Computed values

When As1 C2 Ge1 Hf4 in P6̄m2 is calculated with DFT-r2SCAN, the computed band gap including spin-orbit coupling is 0.00 eV.